DFT results

* MgNi$_{2}$H$_{3}$ (I4/mmm): r2SCAN ρ 5.18 g/cm³, cohesive energy 3.19 eV/atom, electronic DOS g(E$_{F}$) 0.18 per eV per atom
* SrGaSiH (P3m1): r2SCAN+rVV10 ρ 4.19 g/cm³, decomposition energy ΔE$_{d}$ (compound minus competing phases) -21 meV atom⁻¹, cohesive energy 3.56 eV/atom
* La$_{7}$Pt$_{4}$As$_{6}$ (R$\bar{3}$m): r2SCAN ρ 8.26 g/cm³, decomposition energy ΔE$_{d}$ (compound minus competing phases) 21 meV atom⁻¹, cohesive energy 5.54 eV/atom, electronic DOS g(E$_{F}$) 0.29 per eV per atom
* W5IrC4 (R-3m): r2SCAN ρ 16.90 g/cm³, decomposition energy ΔE$_{d}$ (compound minus competing phases) 73 meV atom⁻¹, cohesive energy 7.87 eV/atom, electronic DOS g(E$_{F}$) 0.20 per eV per atom
* Y2MnFeO6 (P21/c): r2SCAN ρ 5.71 g/cm³, electronic DOS g(E$_{F}$) 0.035 per eV per atom
* TiNb$_{2}$S$_{6}$ (Cm): optB86b-vdW ρ 4.07 g/cm³, decomposition energy ΔE$_{d}$ (compound minus competing phases) 87 meV atom⁻¹, electronic DOS g(E$_{F}$) 0.79 per eV per atom
* TaVNi$_{2}$Sn$_{2}$ (P6$_{3}$/mmc): r2SCAN ρ 10.42 g/cm³, cohesive energy 4.89 eV/atom, electronic DOS g(E$_{F}$) 0.50 per eV per atom
* ScPd5Be2 (I4/mmm): PBEsol ρ 9.38 g/cm³, electronic DOS g(E$_{F}$) 0.34 per eV per atom
* LiCu$_{3}$ZrS$_{4}$ (P$\bar{4}$3m): r2SCAN ρ 3.95 g/cm³, decomposition energy ΔE$_{d}$ (compound minus competing phases) 56 meV atom⁻¹, cohesive energy 4.36 eV/atom
* Ca$_{3}$PtN$_{4}$ (Immm): r2SCAN+rVV10 ρ 5.97 g/cm³, decomposition energy ΔE$_{d}$ (compound minus competing phases) 228 meV atom⁻¹, cohesive energy 4.59 eV/atom, electronic DOS g(E$_{F}$) 0.10 per eV per atom
* CsFeTi2Te2 (P4/mmm): r2SCAN ρ 5.12 g/cm³, cohesive energy 3.56 eV/atom, electronic DOS g(E$_{F}$) 0.60 per eV per atom
* rhombohedral Lu$_{6}$UO$_{12}$: r2SCAN ρ 9.69 g/cm³, decomposition energy ΔE$_{d}$ (compound minus competing phases) -15 meV atom⁻¹, cohesive energy 7.25 eV/atom
* monoclinic AgO: r2SCAN ρ 7.60 g/cm³, decomposition energy ΔE$_{d}$ (compound minus competing phases) -36 meV atom⁻¹, cohesive energy 3.01 eV/atom [experiment: density = 7.483 g/cm³ (298 K)]
* Y$_{2}$CBr (P6$_{3}$/mmc): r2SCAN ρ 5.39 g/cm³, decomposition energy ΔE$_{d}$ (compound minus competing phases) -15 meV atom⁻¹, cohesive energy 5.46 eV/atom, electronic DOS g(E$_{F}$) 0.46 per eV per atom
* ThOSe (P4/nmm): r2SCAN ρ 9.41 g/cm³, decomposition energy ΔE$_{d}$ (compound minus competing phases) -98 meV atom⁻¹, cohesive energy 6.98 eV/atom [experiment: density = 9.49 g/cm³ (PbFCl type, X-ray density, X-ray diffraction)]
* Cs$_{2}$Ba$_{2}$U$_{2}$O$_{9}$ (P$\bar{3}$m1): r2SCAN ρ 6.88 g/cm³, decomposition energy ΔE$_{d}$ (compound minus competing phases) 42 meV atom⁻¹, cohesive energy 5.88 eV/atom
* CuFe$_{2}$O$_{4}$ (R3m): r2SCAN ρ 5.44 g/cm³, cohesive energy 4.85 eV/atom [experiment: CuFe2O4 (tetragonal spinel, I41/amd): density = 5.35 g/cm³ (X-ray density)]
* CsRbCl2 (Fm-3m): r2SCAN+rVV10 ρ 3.77 g/cm³, decomposition energy ΔE$_{d}$ (compound minus competing phases) 13 meV atom⁻¹, cohesive energy 3.36 eV/atom
* FeF4 (R-3): r2SCAN+U+rVV10 ρ 3.43 g/cm³
* Mg4S2SeTe (Pm): PBE ρ 2.882 g/cm³, average nearest-neighbor distance 2.523 Å, length of lattice vector a 6.807 Å, unit-cell edge length b 4.241 Å, unit cell dimension c 7.343 Å, angle β between the conventional lattice vectors a and c 90.14 °
* Mg$_{2}$HgSeTe$_{2}$ (I$\bar{4}$m2): PBEsol ρ 5.179 g/cm³, average nearest-neighbor distance 2.697 Å, length of lattice vector a 4.500 Å, unit cell dimension c 18.47 Å, mean distance d$_{avg}$ of the 4 nearest atoms from the Mg site 2.691 Å
* NaMn$_{4}$O$_{8}$ (P4$_{2}$/m): r2SCAN+U ρ 4.41 g/cm³, decomposition energy ΔE$_{d}$ (compound minus competing phases) 7 meV atom⁻¹
* half-Heusler ZrIrSb: r2SCAN+rVV10 ρ 10.71 g/cm³, decomposition energy ΔE$_{d}$ (compound minus competing phases) -327 meV atom⁻¹, cohesive energy 6.55 eV/atom
* CeY2ScO6 (P-1): r2SCAN+U ρ 5.17 g/cm³, decomposition energy ΔE$_{d}$ (compound minus competing phases) 31 meV atom⁻¹